| compound | symmetry | theory | optical anisotropy Δn | refractive index (RI) |
|---|---|---|---|---|
| LiBF4 | Cmcm, no. 63 | r2SCAN, of the electrons alone, at long wavelengths | 0.002 | 1.365 |
| Bi2Si3O9 | P63/m | r2SCAN, of the electrons alone, at long wavelengths | 0.054 | 1.841 |
| Gd2W2O9 | P2_1/c, no. 14 | HSE06, on the structure from r2SCAN+U, of the electrons alone, at long wavelengths | 0.111 | 2.111 |